Calculated properties

TPSS gives GeSc3 [Pm-3m, cubic] a unit-cell volume of 79.43 Å³ and a number of atoms in the cell of 4.
DFT (r2SCAN) predicts that CoFeGa6 [Cmmm, orthorhombic] has a unit-cell volume of 495.0 Å³, a number of formula units Z of 4 and a volume per atom of 15.47 Å³.